First-principles data

crystal	symmetry	method	energy above the convex hull [meV atom⁻¹]	calculated density [g cm⁻³]	heat of formation with spin-orbit effects included [eV atom⁻¹]
PaFrBr<sub>6</sub>	R-3m, no. 166	r2SCAN+rVV10	0.0	4.72	-1.732